Simulation summary

We ran r2SCAN+SOC on rhombohedral BiInSe2 [R3m] and found that its unit cell volume (hexagonal axes, Z = 3) is 359.0 Å³.

When monoclinic CN3Nb2Ta2 [Cm] is calculated with DFT (LDA), the cell volume V (16 atoms) is 205.7 Å³.